DFT results

MgPuI6 (P-31m) was studied in hybrid DFT (HSE06), where its calculated minimum direct band gap equals 1.12 eV.